Simulation summary

## MgZn$_5$ (space group Cmmm)
r²SCAN results
volume: 15.2 Å³ per atom

## NiInIO$_6$ (space group P4$_2$nm)
r²SCAN results
volume: 11.5 Å³ per atom

## Ba$_3$Co$_4$Ge$_4$ (space group I-43m)
r²SCAN results
plasma frequency: 1.27 eV
rms Fermi velocity: 1.69 ×10⁵ m/s
resistivity times mean free path: 57.2 ×10⁻¹⁶ Ω m²
spin polarisation of current: -44 %

## BaMg$_{30}$CrO$_{32}$ (space group P4/mmm)
r²SCAN+U results
energy above hull: 102 meV/atom
density: 3.79 g/cm³

## ZnMoO2 (space group C2/m), (101) surface
r²SCAN results
surface ionization energy: 3.93 eV

## ScPtIn$_2$ (space group Cmcm)
r²SCAN results
volume: 20.6 Å³ per atom

## La$_6$CuSe$_5$ (space group C2/m)
r²SCAN+rVV10 results
colour CIELAB (L*): 53
colour CIELAB (a*): 32
colour CIELAB (b*): 0.00
colour CIELAB (C*): 32

## Ag$_3$Sn(001) (Pmmn) deposited on BaSb$_2$O$_6$(11-20) (P-31m)
r²SCAN+rVV10 results
remark: this method failed a lab check: work of separation
work of separation: 1.07 J/m²